1. Ibam Ti<sub>6</sub>Ge<sub>5</sub>(110) on a Pnma NiSi(001) substrate: r2SCAN+rVV10 work of separation 3.66 J/m², minimum interfacial distance 2.27 Å, ΔΦ (Ti<sub>6</sub>Ge<sub>5</sub> relative to NiSi) -0.0652 eV
2. Fm-3m Al(100) on an I4/mmm Sr<sub>3</sub>Ti<sub>2</sub>O<sub>7</sub>(001) substrate: r2SCAN+rVV10 (remark: this method failed a lab check: work of separation) work of separation 1.34 J/m²
3. I4/m Ti<sub>4</sub>O<sub>5</sub>(101) on a Pmn2<sub>1</sub> Ag<sub>3</sub>AsS<sub>4</sub>(010) substrate: r2SCAN+rVV10 (remark: this method failed a lab check: work of separation) work of separation 3.61 J/m²
4. Fd-3m Ge(100) on P63/mmc K3P(0001): r2SCAN+rVV10 work of separation 1.20 J/m², minimum interfacial distance 2.38 Å, interfacial dipole energy 2.87 eV
5. Pm-3n Mo<sub>3</sub>Si(100) on a Fm-3m Au(111) substrate: r2SCAN+rVV10 work of separation 3.12 J/m², minimum interfacial distance 2.50 Å, ΔΦ (Mo<sub>3</sub>Si relative to Au) -1.15 eV
6. R-3m SrCN<sub>2</sub>(01-12) on a F-43m InSb(110) substrate: r2SCAN+rVV10 work of separation 0.367 J/m², minimum interfacial distance 2.28 Å, interfacial dipole energy -0.813 eV
7. F-43m BP(110) on a Fm-3m SrTe(100) substrate: r2SCAN+rVV10 work of separation 0.69 J/m², minimum interfacial distance 2.47 Å, interfacial dipole energy 1.74 eV
8. P63/mmc Ti3Al(0001) on P63/mmc AuSn(0001): r2SCAN+rVV10 work of separation 3.15 J/m², minimum interfacial distance 2.48 Å
9. R3m BaTiO<sub>3</sub>(11-20) on an Ia-3 La<sub>2</sub>O<sub>3</sub>(110) substrate: r2SCAN+rVV10 work of separation 1.91 J/m², minimum interfacial distance 1.90 Å, interfacial dipole energy 1.68 eV
10. P-3m1 Ho<sub>2</sub>O<sub>2</sub>Se(0001) on an I4/mmm Ca<sub>4</sub>As<sub>2</sub>O(001) substrate: r2SCAN+rVV10 work of separation 0.856 J/m², minimum interfacial distance 2.28 Å, interfacial dipole energy 0.0732 eV
11. Fm-3m Al(111) on a P-3m1 PdTe<sub>2</sub>(0001) substrate: r2SCAN+rVV10 work of separation 1.06 J/m², minimum interfacial distance 2.72 Å, ΔΦ (Al relative to PdTe<sub>2</sub>) -0.797 eV
12. P31c Si<sub>3</sub>N<sub>4</sub>(10-10) on a F-43m ZnSe(110) substrate: r2SCAN+rVV10 work of separation 1.27 J/m², minimum interfacial distance 2.00 Å, interfacial dipole energy -0.609 eV
13. P4/mbm Ta<sub>3</sub>B<sub>2</sub>(100) on a P6<sub>3</sub>/mmc Ti<sub>2</sub>AlC(0001) substrate: r2SCAN+rVV10 work of separation 4.43 J/m², minimum interfacial distance 2.16 Å, ΔΦ (Ta<sub>3</sub>B<sub>2</sub> relative to Ti<sub>2</sub>AlC) -0.17 eV
14. Au(111)/VB(111): r2SCAN+rVV10 work of separation 3.02 J/m², interfacial work of adhesion (bounded above by 2γ of the metal) 2.45 J/m², Young contact angle θ<sub>Y</sub> 0 deg, separation between the metal and substrate slabs 1.88 Å
15. P42/mnm MoO2(100) on Pmmn RuB2(110), fit 3: r2SCAN+rVV10 work of separation 1.72 J/m², minimum interfacial distance 1.40 Å, ΔΦ (MoO<sub>2</sub> relative to RuB<sub>2</sub>) 0.881 eV
16. P4<sub>2</sub>/mnm MnO<sub>2</sub>(101) on a Pnnm RuP<sub>2</sub>(010) substrate, coincidence cell 2: r2SCAN+rVV10 work of separation 2.32 J/m², minimum interfacial distance 1.54 Å, interfacial dipole energy 1.47 eV
17. I4/mcm KN<sub>3</sub>(001) on a P6<sub>3</sub>/mmc MoTe<sub>2</sub>(0001) substrate, coincidence cell 2: r2SCAN+rVV10 work of separation 0.182 J/m², minimum interfacial distance 3.27 Å, interfacial dipole energy -0.161 eV
18. Im-3m Li(110) on a Fd-3m NdMg<sub>2</sub>(110) substrate: r2SCAN+rVV10 work of separation 1.36 J/m², minimum interfacial distance 3.03 Å, ΔΦ (Li relative to NdMg<sub>2</sub>) -0.0553 eV
19. Pm-3m NdB<sub>6</sub>(111) on a P3<sub>1</sub>21 AlAsO<sub>4</sub>(0001) substrate: r2SCAN+rVV10 (remark: this method failed a lab check: work of separation) work of separation 0.73 J/m²
20. P6<sub>3</sub>/mmc Ru(0001) on a R-3m Sr<sub>3</sub>P<sub>2</sub>O<sub>8</sub>(0001) substrate: r2SCAN+rVV10 (remark: this method failed a lab check: work of separation) work of separation 0.63 J/m²
21. Rh(001)/polar orthorhombic hafnia-type ZrO<sub>2</sub>(210): r2SCAN+rVV10 (remark: this method failed a lab check: a work of adhesion's change between two substrates) work of separation 1.73 J/m², interfacial work of adhesion (bounded above by 2γ of the metal) 1.73 J/m², Young contact angle θ<sub>Y</sub> 116 deg
22. I4/mmm La<sub>2</sub>BiO<sub>2</sub>(101) on a Fm-3m Ag(110) substrate: r2SCAN+rVV10 work of separation 1.20 J/m², minimum interfacial distance 2.50 Å, ΔΦ (La<sub>2</sub>BiO<sub>2</sub> relative to Ag) -0.846 eV
23. P4mm PbTiO<sub>3</sub>(210) on a P-1 Nb<sub>2</sub>Se<sub>9</sub>(001) substrate: r2SCAN+rVV10 work of separation 0.45 J/m², minimum interfacial distance 2.13 Å, interfacial dipole energy 0.09 eV
24. P63/mmc AuSn(10-10) on P42/mnm Ti2N(111): r2SCAN+rVV10 work of separation 2.76 J/m², minimum interfacial distance 2.69 Å, ΔΦ (AuSn relative to Ti<sub>2</sub>N) 0.00 eV